When a Zr vacancy in monoclinic zirconia [P2₁/c, monoclinic] is calculated with r2SCAN (remark: the host may rearrange around v_Zr(-1); v_Zr can rearrange into a lower defect), the (-1/-4) level relative to the valence band maximum is 1.25 eV.